| Compound | Symmetry | System | Method | Remark | Result |
|---|---|---|---|---|---|
| Sr8Sn2Si | C2/m, no. 12 | - | DFT-r2SCAN | - | atomic volume 39 Å^3/atom |
| Zr4GeC2 | Cmcm, no. 63 | - | DFT-r2SCAN | - | imaginary dielectric function ε2 (interband only) at 0.5 eV 40; imaginary dielectric function ε2 (interband only) at 0.75 eV 24; imaginary dielectric function ε2 (interband only) at 1 eV 24; imaginary dielectric function ε2 (interband only) at 1.25 eV 22; imaginary dielectric function ε2 (interband only) at 1.5 eV 15; imaginary dielectric function ε2 (interband only) at 2 eV 14 |
| Hf4AlCN4 | I4mm, no. 107 | - | MS0 | - | atomic volume 11 Å^3/atom |
| Y2Te3 | R-3, no. 148 | - | r2SCAN+rVV10 | - | theoretical electronic band gap 1.2 eV |
| Ti2AuAl3 | R-3m, no. 166 | - | DFT-r2SCAN | - | rigidity modulus 83.9 GPa; E 207 GPa; Poisson ratio 0.23; mass per unit volume 6.42 g/cm3; bulk modulus 126 GPa; universal anisotropy index A^U 0.09 |
| ZnHf2O5 | P21/c, no. 14 | - | DFT-r2SCAN | - | magnetization M 0.0 μB per atom |
| film of Ge(111) (Fd-3m) on InSe(0001) (P63/mmc) | - | - | r2SCAN+rVV10 with HSE06 band edges | - | VBO (Ge relative to InSe) 0.85 eV; CBO (Ge relative to InSe) 0.39 eV |
| Mg3V2O8 | Cmce, no. 64 | ε_biax = +0.5% in the (001) plane | DFT-PBEsol | - | atomic volume 11 Å^3/atom |
| Si4GeSn3 | P2, no. 3 | ε_[001] = +2.4%, uniaxial | SOGGA | - | D(E) averaged from about 0.2 eV below to about 0.2 eV above EF 0.053 states/eV per atom; elastic strain energy 3.263 meV per atom; longitudinal stress in uniaxial tension (+) or compression (−) 1.822 GPa |
| P63/mmc PtSn(10-11) on C2/c LaNbO4(22-1) | - | - | r2SCAN+rVV10 | this method failed a lab check: work of separation | interfacial work of separation 0.95 J m⁻² |
| Sc5AsS6 | P-1, no. 2 | (-122) facet | DFT-r2SCAN | - | specific surface energy 0.6 J m⁻² |
| HfZr2Zn | P4/mmm, no. 123 | - | DFT-r2SCAN | - | wavelength of the dip in R(λ) 460 nm; R at the reflectance dip 43 % |
| Ag3AsO4 | P-43n, no. 218 | Cu-for-As substitution (Cu(As)), on 1 of 4 sublattice sites | DFT-r2SCAN | - | unit cell dimension a 6.094 Å; average distance from the dopant site to its 4 nearest neighbors 1.855 Å; relative change in mean atomic volume -2.224 % |
| Cs2KTe3 | Cmcm, no. 63 | - | r2SCAN+rVV10 | - | absorption cross section per particle volume (C_abs/V) for a small sphere immersed in water, 400 to 700 nm 17 μm²/μm³; absorption cross section per particle volume (C_abs/V) for a small sphere immersed in water, 700 to 1350 nm 0.72 μm²/μm³ |
| Mn3InSb5 | P6/mmm, no. 191 | - | DFT-r2SCAN | - | E_f 0.0 eV atom⁻¹ |
| NaPS3 | P21/m, no. 11 | Cl-for-S substitution (Cl(S)) (site 1 of 5), on 1 of 24 sublattice sites | r2SCAN+rVV10 | - | total spin magnetic moment of the cell 1 μB; maximum atom-resolved spin moment 0.211 μB |